r2SCAN+rVV10 predicts that PbI2 (Fm-3m) has a magnetization M of 0.00 μB/atom.
DFT-PBE predicts that KCeNi$_2$Sb$_2$ (P$\bar{3}$m1) has a magnetization M of 0.00 μB/atom.